First-principles data

Cs<sub>2</sub>SrBr<sub>4</sub> (cesium strontium bromide) (Cmce) by r2SCAN -> volume of the unit cell 1273 Å³, number of atoms in the cell 28, volume per atom 45.48 Å³
SrMgGa3 (I-4m2) by vdW-DF3-opt1 -> volume of the unit cell 215.8 Å³, number of atoms in the cell 10
TiNbMo<sub>2</sub>S<sub>8</sub> (titanium niobium molybdenum sulfide) (P-6m2) by HSE06+D3(BJ) -> volume of the unit cell 207.1 Å³, number of atoms in the cell 12, volume per atom 17.26 Å³
SnSi6C7 (R3m) by PBE -> volume of the unit cell (hexagonal axes) 474.0 Å³, number of formula units Z 3, volume per atom 11.28 Å³
LuTaS4 (P2/c) by HSE06 -> volume of the unit cell 254.5 Å³, number of atoms in the cell 12
TiCo2Be (Fm-3m) by PBE -> volume of the unit cell (16 atoms) 174.4 Å³
antifluorite Rb<sub>2</sub>O by r2SCAN -> volume of the unit cell (12 atoms) 307.1 Å³, volume per atom 25.59 Å³
Mg<sub>2</sub>RhSi<sub>2</sub> (magnesium rhodium silicide) (C2/m) by r2SCAN -> volume of the unit cell 333.6 Å³, number of atoms in the cell 20
In<sub>2</sub>USnTe<sub>4</sub> (indium uranium tin telluride) (P2/m) by r2SCAN+rVV10 -> volume of the unit cell 265.3 Å³, number of formula units Z 1
Ti<sub>2</sub>AuH<sub>2</sub> (titanium gold hydride) (I4/mmm) by r2SCAN -> volume of the unit cell (10 atoms) 109.4 Å³
Ag<sub>2</sub>ZnSiO<sub>4</sub> (I-42m) by r2SCAN+D3(BJ)-ATM -> volume of the unit cell 203.0 Å³, number of atoms in the cell 16, volume per atom 12.69 Å³
WS<sub>2</sub> (tungsten sulfide) (P6<sub>3</sub>/mmc) by PBE+D3(BJ) -> volume of the unit cell 104.5 Å³, number of atoms in the cell 6
Pt<sub>9</sub>Si (platinum silicide) (Pmma) by r2SCAN -> volume of the unit cell 309.0 Å³, number of formula units Z 2
NbN (P63mc) by PBE -> volume of the unit cell 53.15 Å³, number of atoms in the cell 4, volume per atom 13.29 Å³
Pb<sub>4</sub>SCl<sub>6</sub> (Imm2) by r2SCAN+rVV10 -> volume of the unit cell 583.4 Å³, number of formula units Z 2
HfTiSe<sub>2</sub>Te<sub>2</sub> (P-3m1) by r2SCAN+D3(BJ) -> volume of the unit cell (6 atoms) 154.4 Å³
CeFe₂B₂C (I4/mmm) by r2SCAN -> volume of the unit cell (12 atoms) 139.4 Å³
C14 YMg<sub>2</sub> by r2SCAN -> volume of the unit cell 312.8 Å³, number of formula units Z 4
A15 V<sub>3</sub>Pd by r2SCAN+SOC -> volume of the unit cell (Z = 2) 109.3 Å³
Cs<sub>2</sub>TeBr<sub>6</sub> (P-3m1) by r2SCAN -> volume of the unit cell 340.3 Å³, number of formula units Z 1
MgMoN2 (P63/mmc) by r2SCAN -> volume of the unit cell (Z = 2) 77.19 Å³
TbOCl (P4/nmm) by r2SCAN -> volume of the unit cell 101.9 Å³, number of formula units Z 2
Zn<sub>3</sub>GaN<sub>3</sub> (zinc gallium nitride) (P-6m2) by r2SCAN -> volume of the unit cell (Z = 10) 809.9 Å³
In<sub>3</sub>Ga<sub>2</sub>As<sub>5</sub> (indium gallium arsenide) (Imm2) by r2SCAN -> volume of the unit cell 521.5 Å³, number of formula units Z 2
CoPdSbAs (Pmm2) by PET-OMat-S (machine-learned potential) -> volume of the unit cell (Z = 2) 139.7 Å³
K(NH3)2Br (C2/c) by r2SCAN+rVV10 -> volume of the unit cell 500.0 Å³, number of formula units Z 4, volume per atom 12.50 Å³
TiVSi<sub>4</sub> (titanium vanadium silicide) (P2<sub>1</sub>/m) by PET-MAD-S 1.6 (machine-learned potential) -> volume of the unit cell 160.4 Å³, number of atoms in the cell 12
hexagonal La2O3 (P-3m1) by BEEF-vdW -> volume of the unit cell (5 atoms) 84.20 Å³
Na<sub>2</sub>CuSbS<sub>4</sub> (I-42m) by r2SCAN -> volume of the unit cell 389.2 Å³, number of formula units Z 2
WMo3O8 (P-6m2) by rev-vdW-DF2 -> volume of the unit cell (12 atoms) 137.7 Å³
NiFe<sub>2</sub>Se<sub>4</sub> (nickel iron selenide) (C2/m) by PET-OMat-S (machine-learned potential) -> volume of the unit cell 232.3 Å³, number of formula units Z 2, volume per atom 16.59 Å³
MoCo3Si5 (P3m1) by r2SCAN+rVV10 -> volume of the unit cell 117.0 Å³, number of formula units Z 1